Computed values

We ran DD-r²SCANH with spin-orbit coupling on ZnSnTeO6 (space group P42nm) and found that its excess of the least direct gap over the band gap by DD-r2SCANH is 0.00 eV.